[MS1] BaAg2P2 [I4/mmm]: volume of the conventional unit cell = 213.2 Å³, number of formula units Z = 2
[PET-OMat-S (machine-learned potential)] In3NP2 [P3m1]: cell volume V (Z = 2) = 273.6 Å³
[r²SCAN] WGaB [Cmcm]: unit cell volume (Z = 4) = 139.1 Å³, volume per atom = 11.59 Å³
[r²SCAN] La2YTl3S3TeSe2 [P1]: cell volume = 370.4 Å³, number of atoms in the cell = 12